- Ba2BrF3 (P-3m1): DFT-r2SCAN energy above hull 33 meV/atom, cohesive energy 5.12 eV/atom, density 5.18 g/cm³